Calculations on Au4Ag3Pd2 (C2/m, no. 12) with r2SCAN yield a computed bandgap of 0.00 eV.